Task: estimate the PBEsol result for Fe4ZnB4 (P-4m2).
Answer: average linear CTE at 300 K from full quasi-harmonic PBEsol calculations 9.2 ppm/K and degree of cancellation of the positive part of the thermal expansion by negative-γ phonon modes at 300 K with the PBEsol functional 0.0 %

Q: What does PBEsol give for Tl4Te3 (I-43d)?
A: The average linear CTE at 300 K from full quasi-harmonic PBEsol calculations is 36.9 ppm/K, the degree of compensation of positive thermal expansion by NTE modes at T = 300 K, calculated with PBEsol is 0.0 % and the adiabatic dT/dP at T = 300 K (DFT-PBEsol) is 18.5 K/GPa.

Q: What does PBEsol give for YRu2P2 (I4/mmm)?
A: The average linear CTE at 300 K from full quasi-harmonic PBEsol calculations is 9.2 ppm/K and the degree of compensation of positive thermal expansion by NTE modes at T = 300 K, calculated with PBEsol is 0.0 %.

Q: What does PBEsol give for ErTl3 (Pm-3m)?
A: The average linear CTE at 300 K from full quasi-harmonic PBEsol calculations is 24.9 ppm/K and the degree of compensation of positive thermal expansion by NTE modes at T = 300 K, calculated with PBEsol is 0.0 %.